formula & symmetry & theory & result \\
\hline
rhombohedral intermetallic Mn7Co & R-3m & PBEsol & unit cell volume (hexagonal axes, 24 atoms) 260.3 Å³ \\
cubic In4Sb3P & P-43m & AM05 & unit cell volume 259.4 Å³; number of formula units Z 1; volume per atom 32.42 Å³ \\
orthorhombic TaAsO4 & Pnna & HSE06 & unit cell volume 319.9 Å³; number of formula units Z 4 \\
orthorhombic vanadium manganese tin antimonide (VMn5Sn10Sb2) & F222 & r2SCAN+rVV10 & conventional cell volume 1486 Å³; number of formula units Z 4 \\
MgZn2-type Al2Hf & - & vdW-DF-cx & volume of the conventional unit cell (12 atoms) 204.4 Å³; volume per atom 17.03 Å³ \\
hexagonal VB2 & - & vdW-DF-cx & unit cell volume 23.11 Å³; number of atoms in the cell 3 \\
La9GaSe11 & C2 & r2SCAN+rVV10 & cell volume 2243 Å³; number of atoms in the cell 84; volume per atom 26.70 Å³ \\
tetragonal lanthanum tin selenide (La4SnSe3) & I4/mmm & PBEsol & cell volume V (16 atoms) 464.7 Å³ \\
CaY2CrO6 & R-3 & PBEsol+U & volume of the conventional unit cell (hexagonal axes, Z = 3) 377.3 Å³ \\
C16H22N10O10 & P-1 & r2SCAN+rVV10 & volume of the conventional unit cell (58 atoms) 512.7 Å³; volume per atom 8.840 Å³ \\
monoclinic sodium magnesium nickel oxide (Na3MgNi4O8) & C2/m & r2SCAN & volume of the unit cell (Z = 2) 304.6 Å³; volume per atom 9.520 Å³ \\
Ga4AlAs5 & I-4 & PBEsol & volume of the conventional unit cell 454.0 Å³; number of formula units Z 2; volume per atom 22.70 Å³ \\
monoclinic ordered Al0.25Ga0.75Te0.75S0.25 & Cm & PET-OMat-S+D3(BJ) (machine-learned potential) & volume of the unit cell 440.5 Å³; number of atoms in the cell 16 \\
tetragonal intermetallic LaFeNi8Cu4 & I4/mcm & r2SCAN & unit cell volume (56 atoms) 717.9 Å³ \\
tetragonal ordered RbLiS0.5Te0.5 & P4mm & r2SCAN & conventional cell volume 168.2 Å³; number of atoms in the cell 6; volume per atom 28.04 Å³ \\
monoclinic cesium silver iridium fluoride (CsAgIrF6) & C2 & r2SCAN & unit-cell volume (18 atoms) 380.9 Å³ \\